## Eu2BN2Br (space group R-3m, No. 166), evaluated at temperature T = 300 K
DFT-r2SCAN results
median free path (heat carriers): 22 nm
median speed (heat carriers): 1.8 km/s
median lifetime (heat carriers): 11 ps

## InPSeS3 (space group P1), at 300 K
r²SCAN+rVV10 results
median free path (heat carriers): 48 nm
median speed (heat carriers): 2.0 km/s
median lifetime (heat carriers): 22 ps

## monoclinic perovskite bismuth scandate, evaluated at temperature T = 300 K
DFT-r2SCAN results
median free path (heat carriers): 11 nm
median speed (heat carriers): 2.1 km/s
median lifetime (heat carriers): 7.7 ps

## MgGaAlTeSe3 (space group P1), at 600 K
r²SCAN+rVV10 results
median free path (heat carriers): 44 nm
median speed (heat carriers): 2.2 km/s
median lifetime (heat carriers): 18 ps